Calculated properties

Sc4Bi2O (I4/mmm) by DFT-r2SCAN -> unscreened plasma energy of free electrons 2.42 eV, least unscreened plasma energy over polarisations 1.65 eV, lowest plasmon 15.35 eV, sunlight absorbed by an opaque piece 56 %, daylight through a 10 nm film 44 %, width of hyperbolic range 0.00 eV
Na₃Sc₂IrO₆ (C2/m) by DFT-r2SCAN -> volume 11 Å³/atom
LaPt₃S₄ (Pm-3n) by DFT-r2SCAN -> states at the Fermi level 0.45 per eV per atom
C₁₆H₇CuN₉ (P-1) by r2SCAN+rVV10 -> energy above hull 340 meV/atom, cohesive energy 5.45 eV/atom, density 1.72 g/cm³
Ta₂Ni contact on 6H-SiC(000-1) by DFT-r2SCAN -> interface energy 1.77 J/m²
Na₄MgH₆ (Cc) by DFT-HSE06 -> calculated least direct gap 4.30 eV, calculated band gap with spin-orbit coupling 4.30 eV
La₂CrCu₃P₄ (P-4m2) by PBEsol+DMFT -> largest lasting moment of a d shell in the paramagnet 3.702 μB, largest instantaneous moment of a d shell 3.887 μB
Zr2CTe (R3m) by DFT-r2SCAN -> colour CIELAB (L*) 70, colour CIELAB (a*) 3, colour CIELAB (b*) 2, colour CIELAB (C*) 3